cobalt metagermanate (CoGeO₃) in R3̄, transition: Néel by PBE force theorem, mean field → mean-field Néel temperature from the magnetic force theorem 303 K